We ran HSE06, intrinsic part, bands filled at 300 K on LuIrGe (space group #62) and found that its HSE06 SHC is 25 ħ/e S/cm and its HSE06 spin Hall conductivity with spin polarization parallel to the spin current is 48 ħ/e S/cm.